Simulation summary

Compound  Symmetry  System  Functional  Poisson's ratio ν_H in the Hill approximation  v_L (polycrystal) [km/s]  v_t (polycrystal) [km/s]  θ_D from elastic constants [K]  experiment
Si  -  P = 4 GPa  DFT (PBE)  0.248  8.965  5.190  635.9  Si (Fd-3m) at ambient pressure: longitudinal speed of sound 9.04 km/s, transverse speed of sound 5.34 km/s; Si (cubic, Fd-3m) at ambient pressure: Poisson's ratio 0.28; Si (diamond, Fd-3m) at ambient pressure: Debye temperature 658 K
B1 BaTe  -  under biaxial strain of -1% in the (110) plane  DFT (PBEsol)  0.273  3.313  1.853  177.4  -
half-Heusler HfPtGe  F-43m, cubic  -  DFT (PBEsol)  0.324  4.406  2.250  281.1  -
NaHg3  Pm-3m, cubic  -  DFT (PBEsol)  0.366  1.944  0.894  105.1  -